Computed values

| crystal | space group | method | result |
|---|---|---|---|
| trigonal C2 S1 Sc6 | P3̄1m, trigonal | r2SCAN | Vzz at the S nucleus 1.66 ×10²¹ V/m²; sulfur electric field gradient (EFG) asymmetry parameter 0.00; unsigned quadrupole coupling constant (QCC) of S 2.78 MHz; highest nuclear quadrupole resonance frequency of sulfur 1.39 MHz |
| orthorhombic Ag2 As1 S4 Tl1 | I222, orthorhombic | r2SCAN | Vzz at the Tl nucleus 0.49 ×10²¹ V/m²; thallium electric field gradient (EFG) asymmetry parameter 0.57; Vzz at the Ag nucleus -12.6 ×10²¹ V/m²; silver electric field gradient (EFG) asymmetry parameter 0.41; Vzz at the As nucleus -0.81 ×10²¹ V/m²; arsenic electric field gradient (EFG) asymmetry parameter 0.24 |